Computed values

formula; space group; theory; result
In₂TeSe; R3m; PET-OMat-S+D3(BJ) (machine-learned potential); "volume of the conventional unit cell (hexagonal axes) 387.5 Å³; number of atoms in the cell 12"
NbFe₄Au; F4̄3m; HSE06 hybrid DFT; "cell volume V 338.9 Å³; number of atoms in the cell 24"
Rb₄KI₅; I4/mmm; MACE-MPA-0 (machine-learned potential); "unit cell volume 1013 Å³; number of formula units Z 2; volume per atom 50.64 Å³"
Lu₁₂Zr₁₀GeSiO₄₂; Cm; r2SCAN meta-GGA; volume of the conventional unit cell (132 atoms) 2017 Å³
Zn3O(SO4)2; Cmcm; r2SCAN meta-GGA; "volume of the conventional unit cell (56 atoms) 692.7 Å³; volume per atom 12.37 Å³"
Sr₂InAg₄Ga₃; P4̄m2; PET-OMAD-S (machine-learned potential); "unit-cell volume (10 atoms) 219.8 Å³; volume per atom 21.98 Å³"
cesium hydroxide; Pnma; r2SCAN meta-GGA; "unit-cell volume (Z = 4) 244.4 Å³; volume per atom 20.37 Å³"
bismuth oxyfluoride; R3̄m; DFT (PBEsol); "unit cell volume (hexagonal axes, 18 atoms) 274.7 Å³; volume per atom 15.26 Å³"
CaFeTeO₆; P312; r2SCAN+U; cell volume (Z = 1) 114.0 Å³
Nb; Pm-3n; HISS; "cell volume 147.4 Å³; number of atoms in the cell 8; volume per atom 18.42 Å³"
Hf₂MoN; Immm; DFT-LDA; "unit-cell volume 122.1 Å³; number of atoms in the cell 8"
Ba₂SbAs₃Bi₂; P1; DFT (PBEsol); "unit cell volume 250.2 Å³; number of formula units Z 1"
Cd₂HgZnTe₄; P3m1; DFT-LDA; "unit cell volume 256.6 Å³; number of formula units Z 1"
BaSr3Mg2Sb4; Cm; DFT-LDA; "unit cell volume 665.7 Å³; number of formula units Z 2"
HfRu4Zn2Ge; P4/mmm; DFT (PBEsol); unit-cell volume (Z = 1) 112.3 Å³
V₂CS; P6₃/mmc; r2SCAN meta-GGA; volume of the unit cell (Z = 2) 89.97 Å³
CuAlSSe; I212121; HSE06 hybrid DFT; "cell volume V 323.8 Å³; number of formula units Z 4"
CsCa₄P₂As; P4/mmm; PET-MAD-S 1.6 (machine-learned potential); unit-cell volume (8 atoms) 275.0 Å³
HfSiC₂; R3m; MACE-MPA-0 (machine-learned potential); "unit cell volume (hexagonal axes) 161.4 Å³; number of atoms in the cell 12"
SnMoS₂Se₂; Pm; BEEF-vdW; volume of the conventional unit cell (6 atoms) 151.8 Å³
TiFe₂CoNi; P4mm; DFT (PBEsol); volume of the unit cell (10 atoms) 119.0 Å³
cobalt hydrogencyanamide; Pnnm; r2SCAN+rVV10; unit cell volume (Z = 2) 179.6 Å³
zinc selenide; P6₂22; PET-OMAD-S (machine-learned potential); "unit-cell volume 121.0 Å³; number of formula units Z 3"
Ni2P; P-62m; r2SCAN+rVV10; unit cell volume (9 atoms) 97.20 Å³
InGaTa2O8; Cm; HSE06 hybrid DFT; "volume of the unit cell 320.6 Å³; number of formula units Z 2"
RbCsZn2AsP; C2/m; r2SCAN meta-GGA; "cell volume 680.7 Å³; number of formula units Z 4"
RbAg₂YCl₆; R3̄; SevenNet-l3i5 (machine-learned potential); "unit cell volume (hexagonal axes) 992.8 Å³; number of formula units Z 3"
RuNb₃C₂N₂; P3m1; DFT (PBEsol); "conventional cell volume 85.62 Å³; number of formula units Z 1"
Sc3HfCu2; P4/mmm; DFT (PBEsol); "unit cell volume 110.3 Å³; number of formula units Z 1; volume per atom 18.38 Å³"
Zr₃PtS₂Se₆; P2/m; HSE06+D3; "conventional cell volume 289.9 Å³; number of formula units Z 1"
Na₂CdZnF₆; Fm3̄m; DFT (PBEsol); "unit-cell volume 580.4 Å³; number of formula units Z 4"
CoPtNi₂Si₄; Pm; DFT (PBE); "unit cell volume 103.1 Å³; number of atoms in the cell 8"